{"formula": "CeRuIn5", "sg": "P4/mmm", "xc": "r²SCAN", "Ce 5d PDOS per atom integrated over occupied states": 2.6, "occupied Ce 5d band center relative to the Fermi level [eV]": -2.24, "Ce 4f PDOS per atom integrated over occupied states": 1.1, "occupied Ce 4f band center relative to the Fermi level [eV]": -0.47, "Ru 4d PDOS per atom integrated over occupied states": 7.6, "occupied Ru 4d band center relative to the Fermi level [eV]": -1.73}
{"formula": "orthorhombic Al2MnU", "sg": "Cmcm, No. 63", "xc": "r²SCAN", "U 6d PDOS per atom integrated over occupied states": 3.1, "occupied U 6d band center relative to the Fermi level [eV]": -3.14, "U 5f PDOS per atom integrated over occupied states": 3.1, "occupied U 5f band center relative to the Fermi level [eV]": -1.22, "Mn 3d PDOS per atom integrated over occupied states": 6.0, "occupied Mn 3d band center relative to the Fermi level [eV]": -2.24}
{"formula": "monoclinic CH8N3O3P", "sg": "P21, No. 4", "xc": "r2SCAN+rVV10", "C 2p PDOS per atom integrated over occupied states": 1.8, "band center ε_2p − E_VBM of occupied C states [eV]": -5.79, "H 1s PDOS per atom integrated over occupied states": 0.5, "band center ε_1s − E_VBM of occupied H states [eV]": -6.61, "P 3p PDOS per atom integrated over occupied states": 1.5, "band center ε_3p − E_VBM of occupied P states [eV]": -5.29}
{"formula": "rhombohedral TaLi2SbO6", "sg": "R3, No. 146", "xc": "r²SCAN", "O 2p PDOS per atom integrated over occupied states": 5.1, "band center ε_2p − E_VBM of occupied O states [eV]": -1.97}
{"formula": "cubic VMg3Rb4F12", "sg": "Im-3m, No. 229", "xc": "r2SCAN+U", "Rb 4p PDOS per atom integrated over occupied states": 6.0, "band center ε_4p − E_VBM of occupied Rb states [eV]": -10.87, "V 3d PDOS per atom integrated over occupied states": 3.4, "band center ε_3d − E_VBM of occupied V states [eV]": -0.72, "F 2p PDOS per atom integrated over occupied states": 5.8, "band center ε_2p − E_VBM of occupied F states [eV]": -5.61}
{"formula": "tetragonal Ir4ZrLa2Ge3", "sg": "P-4m2, No. 115", "xc": "r²SCAN", "Ir 5d PDOS per atom integrated over occupied states": 8.0, "occupied Ir 5d band center relative to the Fermi level [eV]": -3.01, "Ge 4s PDOS per atom integrated over occupied states": 1.4, "occupied Ge 4s band center relative to the Fermi level [eV]": -9.52, "Ge 4p PDOS per atom integrated over occupied states": 2.8, "occupied Ge 4p band center relative to the Fermi level [eV]": -3.87}
{"formula": "triclinic C15H10Cl2N4O2", "sg": "P-1, No. 2", "xc": "r2SCAN+rVV10", "C 2p PDOS per atom integrated over occupied states": 2.5, "band center ε_2p − E_VBM of occupied C states [eV]": -5.11, "H 1s PDOS per atom integrated over occupied states": 0.7, "band center ε_1s − E_VBM of occupied H states [eV]": -5.55, "O 2p PDOS per atom integrated over occupied states": 4.1, "band center ε_2p − E_VBM of occupied O states [eV]": -5.12}
{"formula": "tetragonal Mo3W4V4", "sg": "I4/mmm, No. 139", "xc": "r²SCAN", "V 3d PDOS per atom integrated over occupied states": 3.9, "occupied V 3d band center relative to the Fermi level [eV]": -1.59, "W 5d PDOS per atom integrated over occupied states": 4.9, "occupied W 5d band center relative to the Fermi level [eV]": -2.51, "Mo 4d PDOS per atom integrated over occupied states": 5.3, "occupied Mo 4d band center relative to the Fermi level [eV]": -2.57}
{"formula": "tetragonal Sn4Cu3IrLa2", "sg": "P-4m2, No. 115", "xc": "r²SCAN", "La 5d PDOS per atom integrated over occupied states": 2.2, "occupied La 5d band center relative to the Fermi level [eV]": -2.37, "La 4f PDOS per atom integrated over occupied states": 0.2, "occupied La 4f band center relative to the Fermi level [eV]": -1.68, "Ir 5d PDOS per atom integrated over occupied states": 8.2, "occupied Ir 5d band center relative to the Fermi level [eV]": -2.43}
{"formula": "tetragonal Ga4Zn3IrLa2", "sg": "P-4m2, No. 115", "xc": "r²SCAN", "Zn 3d PDOS per atom integrated over occupied states": 9.9, "occupied Zn 3d band center relative to the Fermi level [eV]": -7.60, "Ga 4s PDOS per atom integrated over occupied states": 1.3, "occupied Ga 4s band center relative to the Fermi level [eV]": -6.58, "Ga 4p PDOS per atom integrated over occupied states": 2.5, "occupied Ga 4p band center relative to the Fermi level [eV]": -2.84}
{"formula": "trigonal In2AuPt", "sg": "P-3m1, No. 164", "xc": "r²SCAN", "Pt 5d PDOS per atom integrated over occupied states": 9.1, "occupied Pt 5d band center relative to the Fermi level [eV]": -3.42, "Au 5d PDOS per atom integrated over occupied states": 9.6, "occupied Au 5d band center relative to the Fermi level [eV]": -5.07, "In 5s PDOS per atom integrated over occupied states": 1.3, "occupied In 5s band center relative to the Fermi level [eV]": -5.51}
{"formula": "monoclinic VScZnO4", "sg": "C2/m, No. 12", "xc": "r2SCAN+U", "Zn 3d PDOS per atom integrated over occupied states": 9.9, "band center ε_3d − E_VBM of occupied Zn states [eV]": -5.98, "Sc 3d PDOS per atom integrated over occupied states": 1.2, "band center ε_3d − E_VBM of occupied Sc states [eV]": -4.52, "V 3d PDOS per atom integrated over occupied states": 3.1, "band center ε_3d − E_VBM of occupied V states [eV]": -2.27}
{"formula": "tetragonal PtRu2Hf3", "sg": "P4/mmm, No. 123", "xc": "r²SCAN", "Hf 5d PDOS per atom integrated over occupied states": 2.9, "occupied Hf 5d band center relative to the Fermi level [eV]": -3.25, "Ru 4d PDOS per atom integrated over occupied states": 7.4, "occupied Ru 4d band center relative to the Fermi level [eV]": -2.94, "Pt 5d PDOS per atom integrated over occupied states": 8.9, "occupied Pt 5d band center relative to the Fermi level [eV]": -4.30}
{"formula": "Ag2HgGeTe2Se2", "sg": "Fmm2", "xc": "r2SCAN+rVV10", "Ge 4p PDOS per atom integrated over occupied states": 2.3, "Te 5s PDOS per atom integrated over occupied states": 1.8, "occupied Te 5s band center relative to the Fermi level [eV]": -11.52, "Te 5p PDOS per atom integrated over occupied states": 4.5, "occupied Te 5p band center relative to the Fermi level [eV]": -2.84, "Se 4p PDOS per atom integrated over occupied states": 4.7}
{"formula": "orthorhombic InHgPuSb", "sg": "Pmmm, No. 47", "xc": "r2SCAN+rVV10", "Pu 6d PDOS per atom integrated over occupied states": 2.8, "occupied Pu 6d band center relative to the Fermi level [eV]": -3.44, "Pu 5f PDOS per atom integrated over occupied states": 5.5, "occupied Pu 5f band center relative to the Fermi level [eV]": -1.01, "Hg 5d PDOS per atom integrated over occupied states": 9.9, "occupied Hg 5d band center relative to the Fermi level [eV]": -7.71}
{"formula": "orthorhombic Co2NbSc2", "sg": "Immm, No. 71", "xc": "r²SCAN", "Sc 3d PDOS per atom integrated over occupied states": 1.8, "occupied Sc 3d band center relative to the Fermi level [eV]": -1.81, "Nb 4d PDOS per atom integrated over occupied states": 4.6, "occupied Nb 4d band center relative to the Fermi level [eV]": -2.17, "Co 3d PDOS per atom integrated over occupied states": 7.9, "occupied Co 3d band center relative to the Fermi level [eV]": -2.12}
{"formula": "LiGeNbO5", "sg": "Pnma", "xc": "r²SCAN", "O 2p PDOS per atom integrated over occupied states": 5.0, "band center ε_2p − E_VBM of occupied O states [eV]": -2.11}
{"formula": "monoclinic AmFe2CaO6", "sg": "P21, No. 4", "xc": "r2SCAN+U", "Fe 3d PDOS per atom integrated over occupied states": 5.7, "band center ε_3d − E_VBM of occupied Fe states [eV]": -5.58, "Am 6d PDOS per atom integrated over occupied states": 1.3, "band center ε_6d − E_VBM of occupied Am states [eV]": -3.62, "Am 5f PDOS per atom integrated over occupied states": 5.9, "band center ε_5f − E_VBM of occupied Am states [eV]": -1.09}
{"formula": "monoclinic C3H9Cl2CuNO2", "sg": "P21/c, No. 14", "xc": "r2SCAN+rVV10", "C 2p PDOS per atom integrated over occupied states": 2.8, "band center ε_2p − E_VBM of occupied C states [eV]": -5.38, "O 2p PDOS per atom integrated over occupied states": 4.8, "band center ε_2p − E_VBM of occupied O states [eV]": -4.79, "Cl 3p PDOS per atom integrated over occupied states": 5.6, "band center ε_3p − E_VBM of occupied Cl states [eV]": -2.04}
{"formula": "RbK(NO3)2", "sg": "C2/c", "xc": "r²SCAN", "O 2p PDOS per atom integrated over occupied states": 4.5, "band center ε_2p − E_VBM of occupied O states [eV]": -3.02}
{"formula": "rhombohedral Cu4NaSb2", "sg": "R-3m, No. 166", "xc": "r²SCAN", "Cu 3d PDOS per atom integrated over occupied states": 9.8, "occupied Cu 3d band center relative to the Fermi level [eV]": -3.20, "Sb 5s PDOS per atom integrated over occupied states": 1.7, "occupied Sb 5s band center relative to the Fermi level [eV]": -9.73, "Sb 5p PDOS per atom integrated over occupied states": 4.1, "occupied Sb 5p band center relative to the Fermi level [eV]": -3.24}
{"formula": "C8H4ClN2OTl", "sg": "P21/c", "xc": "r2SCAN+rVV10", "O 2p PDOS per atom integrated over occupied states": 4.4, "band center ε_2p − E_VBM of occupied O states [eV]": -3.50, "N 2p PDOS per atom integrated over occupied states": 3.2, "band center ε_2p − E_VBM of occupied N states [eV]": -4.16, "H 1s PDOS per atom integrated over occupied states": 0.7, "band center ε_1s − E_VBM of occupied H states [eV]": -5.80}
{"formula": "tetragonal FeMnTaHf", "sg": "P4mm, No. 99", "xc": "r²SCAN", "Fe 3d PDOS per atom integrated over occupied states": 6.9, "occupied Fe 3d band center relative to the Fermi level [eV]": -1.77}
{"formula": "Mg2Pd21P6", "sg": "Fm-3m", "xc": "r²SCAN", "Pd 4d PDOS per atom integrated over occupied states": 9.2, "occupied Pd 4d band center relative to the Fermi level [eV]": -3.19, "P 3p PDOS per atom integrated over occupied states": 3.5, "occupied P 3p band center relative to the Fermi level [eV]": -5.59}
{"formula": "monoclinic Sr4SiAt4", "sg": "C2/m, No. 12", "xc": "r2SCAN+rVV10", "Si 3p PDOS per atom integrated over occupied states": 4.5, "band center ε_3p − E_VBM of occupied Si states [eV]": -0.63, "At 6p PDOS per atom integrated over occupied states": 5.7, "band center ε_6p − E_VBM of occupied At states [eV]": -3.96}
{"formula": "hexagonal BiNaKRb", "sg": "P63mc, No. 186", "xc": "r2SCAN+rVV10", "Rb 4p PDOS per atom integrated over occupied states": 6.0, "band center ε_4p − E_VBM of occupied Rb states [eV]": -12.09, "K 3p PDOS per atom integrated over occupied states": 6.0, "band center ε_3p − E_VBM of occupied K states [eV]": -15.03, "Bi 6s PDOS per atom integrated over occupied states": 1.8, "band center ε_6s − E_VBM of occupied Bi states [eV]": -9.15}
{"formula": "trigonal RhInSbO6", "sg": "P-31c, No. 163", "xc": "r²SCAN", "In 5s PDOS per atom integrated over occupied states": 0.5, "occupied In 5s band center relative to the Fermi level [eV]": -6.10, "In 5p PDOS per atom integrated over occupied states": 0.7, "occupied In 5p band center relative to the Fermi level [eV]": -4.62, "Rh 4d PDOS per atom integrated over occupied states": 6.9, "occupied Rh 4d band center relative to the Fermi level [eV]": -3.09}
{"formula": "C11H12F3NO2", "sg": "P21", "xc": "r2SCAN+rVV10", "C 2p PDOS per atom integrated over occupied states": 2.7, "band center ε_2p − E_VBM of occupied C states [eV]": -4.60, "H 1s PDOS per atom integrated over occupied states": 0.7, "band center ε_1s − E_VBM of occupied H states [eV]": -5.28, "O 2p PDOS per atom integrated over occupied states": 4.5, "band center ε_2p − E_VBM of occupied O states [eV]": -2.83}
{"formula": "Cr2Pd9Sb", "sg": "P4/mmm", "xc": "r²SCAN", "Cr 3d PDOS per atom integrated over occupied states": 4.8, "occupied Cr 3d band center relative to the Fermi level [eV]": -1.79, "Pd 4d PDOS per atom integrated over occupied states": 9.3, "occupied Pd 4d band center relative to the Fermi level [eV]": -2.82, "Sb 5s PDOS per atom integrated over occupied states": 1.6, "occupied Sb 5s band center relative to the Fermi level [eV]": -9.98}
{"formula": "orthorhombic Co5Fe5V2Y", "sg": "Imm2, No. 44", "xc": "r²SCAN", "Y 4d PDOS per atom integrated over occupied states": 2.4, "occupied Y 4d band center relative to the Fermi level [eV]": -2.51, "V 3d PDOS per atom integrated over occupied states": 4.0, "occupied V 3d band center relative to the Fermi level [eV]": -2.22, "Fe 3d PDOS per atom integrated over occupied states": 6.7, "occupied Fe 3d band center relative to the Fermi level [eV]": -2.84}
{"formula": "triclinic V3Ti3Fe2Li4O16", "sg": "P1, No. 1", "xc": "r2SCAN+U", "Fe 3d PDOS per atom integrated over occupied states": 5.6, "band center ε_3d − E_VBM of occupied Fe states [eV]": -7.11, "Ti 3d PDOS per atom integrated over occupied states": 1.9, "band center ε_3d − E_VBM of occupied Ti states [eV]": -4.97, "V 3d PDOS per atom integrated over occupied states": 3.1, "band center ε_3d − E_VBM of occupied V states [eV]": -3.01}
{"formula": "monoclinic Ba2Mn3Se6O18", "sg": "P21/c, No. 14", "xc": "r2SCAN+U", "O 2p PDOS per atom integrated over occupied states": 4.9, "band center ε_2p − E_VBM of occupied O states [eV]": -3.56}